Calculated properties

PET-OMAD-S+D3(BJ) (machine-learned potential) gives monoclinic ordered In0.8Ga0.2As0.6Sb0.4 [Cm, #8] a unit-cell volume (20 atoms) of 567.6 Å³ and a volume per atom of 28.38 Å³.
r2SCAN+rVV10 gives CsRbH4As2 [Pm] a conventional cell volume of 204.3 Å³ and a number of formula units Z of 1.
r2SCAN predicts that tetragonal Fe1 Ni2 Rh9 [P4/mmm, #123] has a unit cell volume (Z = 1) of 159.1 Å³.
PET-OMAD-S (machine-learned potential) gives monoclinic C1 N1 Nb2 Ta2 [Pm, #6] a unit cell volume of 80.84 Å³ and a number of atoms in the cell of 6.
PBEsol predicts that trigonal silicon carbide [P3m1, #156] has a cell volume (Z = 3) of 64.69 Å³.
MS2 predicts that PdCu3Ga8 [Pm-3m] has a unit cell volume (Z = 1) of 192.4 Å³.
r2SCAN predicts that Ti2NbCd3 [Amm2] has a unit cell volume of 230.8 Å³, a number of formula units Z of 2 and a volume per atom of 19.23 Å³.
PBEsol predicts that tetragonal Au2 Sb1 Sn1 [P4/mmm, #123] has a unit cell volume of 90.34 Å³ and a number of formula units Z of 1.
PBEsol predicts that monoclinic Al2 Co3 Ga1 Zn1 [C2/m, #12] has a unit cell volume (Z = 2) of 177.0 Å³.
r2SCAN gives hexagonal Pd6 Sb1 Sn2 [P-62m, #189] a unit-cell volume (Z = 1) of 154.4 Å³.
PW91 gives tetragonal Au1 Li2 Ni1 O4 [I-4m2, #119] a volume of the unit cell of 159.9 Å³ and a number of formula units Z of 2.
SevenNet-0 (machine-learned potential) predicts that MgHgIn2F10 [P-1] has a unit-cell volume of 216.4 Å³, a number of atoms in the cell of 14 and a volume per atom of 15.46 Å³.